First-principles data

| compound | space group | method | result |
|---|---|---|---|
| Zr6CrAs2 | P-62m | MS-PBEl | cell volume V 175.8 Å³; number of atoms in the cell 9; volume per atom 19.53 Å³ |
| Bi2CF2 | P-3m1, no. 164 | rVV10 | cell volume V 87.01 Å³; number of atoms in the cell 5 |